Calculated properties

Crystal & Symmetry & Method & Theoretical least direct gap [eV] & Theoretical band gap with spin-orbit coupling [eV] \\
\hline
LiGeNbO$_{5}$ & Pnma, #62 & HSE06 & 5.42 & 5.24 \\
Rb$_{6}$SeBr$_{2}$Cl$_{2}$ & C2/m, #12 & HSE06 & 2.46 & 2.39 \\